{"formula": "NiCu7", "sg": "Fm-3m", "xc": "r2SCAN", "cell volume (32 atoms) [Å³]": 361.0, "volume per atom [Å³]": 11.28}
{"formula": "Pa3Rh3Sb4", "sg": "I-43d", "xc": "r2SCAN", "volume of the unit cell [Å³]": 886.8, "number of formula units Z": 4}
{"formula": "TaMoCN", "sg": "P3m1", "xc": "r2SCAN", "unit cell volume (Z = 4) [Å³]": 171.6, "volume per atom [Å³]": 10.72}
{"formula": "IrRhZnGa", "sg": "F-43m", "xc": "MACE-MPA-0 (machine-learned potential)", "cell volume V [Å³]": 222.5, "number of formula units Z": 4, "volume per atom [Å³]": 13.91}
{"formula": "MgHg2ZnTeS3", "sg": "Cm", "xc": "HSE06", "unit cell volume [Å³]": 411.0, "number of formula units Z": 2}
{"formula": "CrB-type NbB", "xc": "PBEsol", "volume of the conventional unit cell [Å³]": 89.77, "number of formula units Z": 4, "volume per atom [Å³]": 11.22}
{"formula": "HfZrN2", "sg": "I41/amd", "xc": "PET-OMAD-S (machine-learned potential)", "unit-cell volume [Å³]": 185.1, "number of formula units Z": 4}
{"formula": "rhombohedral NaNbO3", "sg": "R3c", "xc": "PBEsol", "volume of the conventional unit cell (hexagonal axes) [Å³]": 357.9, "number of formula units Z": 6}
{"formula": "K2Na2PoSe", "sg": "P4/nmm", "xc": "PBEsol", "unit cell volume [Å³]": 388.8, "number of formula units Z": 2}
{"formula": "cristobalite-type BPO4", "sg": "I-4", "xc": "LDA", "volume of the unit cell (12 atoms) [Å³]": 121.7}
{"formula": "HfInBiSe", "sg": "Cm", "xc": "r2SCAN+rVV10", "unit cell volume (Z = 40) [Å³]": 3989}
{"formula": "half-Heusler NaCdAs", "xc": "LDA", "unit cell volume [Å³]": 264.2, "number of atoms in the cell": 12}